DFT results

With GGA-PBE, we obtain for CsRbCuP [Amm2, orthorhombic] a V/N of 32.3 Å3/atom.
Calculations on PdTh<sub>2</sub>O<sub>5</sub> [C2/m, monoclinic] with r²SCAN yield a net magnetic moment μ of 0.00 μB per atom.
Calculations on orthorhombic Li8PU [Cmcm] with r²SCAN yield a mass per unit volume of 2.52 g/cc, a formation energy with respect to competing phases of 119 meV atom⁻¹, an atomisation energy per atom of 2.35 eV/atom and a D(E<sub>F</sub>) of 0.52 per eV per atom.
With r2SCAN+U, we obtain for MnCrGeO<sub>6</sub> [Amm2, orthorhombic] a max. atomic moment of 2.59 μB, a μ<sub>0M</sub> of 0.28 T, a magnitude of the spin polarization at the Fermi level of 100 % and a FM stabilisation energy against the most favourable competing order of -7 meV per magnetic atom.
Calculations on Sr<sub>5</sub>Au<sub>2</sub>O<sub>8</sub> [I4/mmm, tetragonal] with HSE yield a calculated minimum vertical gap between the valence and conduction bands of 2.98 eV.
Calculations on CaZr(BO<sub>3</sub>)<sub>2</sub> [R-3, rhombohedral] with r²SCAN yield a mass per unit volume of 3.64 g/cc, a formation energy with respect to competing phases of 9 meV atom⁻¹ and an atomisation energy per atom of 6.89 eV/atom.
With r2SCAN+rVV10, we obtain for K<sub>2</sub>HfAs<sub>2</sub> [Ibam, orthorhombic] a G of 9 GPa and a Young modulus of 24 GPa.
Calculations on Tm<sub>2</sub>MgSe<sub>4</sub> [Fd-3m, cubic] with HSEsol yield a heat of formation of -1.93 eV/atom.
With r2SCAN+U, we obtain for Bi2MnO6 [P42/mnm] a V/N of 13.0 Å3/atom.
With GGA-PBEsol, we obtain for MoB [P-6m2, hexagonal] (constrained to the MoC lattice) (remark: doubtful) an ab-plane electron-phonon resistivity at 300 K of 33.65 micro-ohm cm, a c-axis ρ<sub>e</sub>-ph at 300 K of 20.34 micro-ohm cm, an electron-phonon coupling parameter of 1.591 and an electronic mean free path at T = 300 K of 2.008 nm. Measurements on unstrained MoB (β, Cmcm) find a resistivity of 25 μΩ cm (298 K).
With GGA-PBE, we obtain for TiNb<sub>3</sub>O<sub>6</sub> [R-3, rhombohedral] a net magnetic moment μ of 0.00 μB per atom.
Calculations on Cu3Au-type NbIr<sub>3</sub> with GGA-PBEsol yield a bulk modulus B of 347 GPa.
Calculations on Ca<sub>3</sub>SbCl<sub>3</sub> [Pm-3m, cubic] with GGA-PBEsol yield a lowest ω<sub>opt</sub>(Γ) (< 0 if imaginary) of 60.70 cm^-1, a direction-averaged optical dielectric constant of 4.769, a zero-frequency electronic refractive index (directional average) of 2.184 and a birefringence Δn (n<sub>e</sub> − n<sub>o</sub>) of 0.000.
Calculations on Ga<sub>2</sub>AlP<sub>3</sub> [P3m1, trigonal] with PET-MAD-S 1.6 (machine-learned potential) yield a direction-averaged lattice contribution to the thermal conductivity at 300 K of 49.78 W m⁻¹ K⁻¹, a κ<sub>L</sub> perpendicular to c at 300 K of 54.57 W m⁻¹ K⁻¹, a c-axis lattice thermal conductivity at 300 K of 40.19 W m⁻¹ K⁻¹ and an isotopically pure lattice thermal conductivity κ<sub>pure</sub> at 300 K, averaged over x, y and z of 51.25 W m⁻¹ K⁻¹.
Calculations on ZnAl<sub>2</sub>O<sub>4</sub> spinel with r²SCAN yield a net magnetic moment μ of 0.00 μB per atom.
With GGA-PBE, we obtain for SrMgZn [Pnma, orthorhombic] a bulk modulus B of 28 GPa.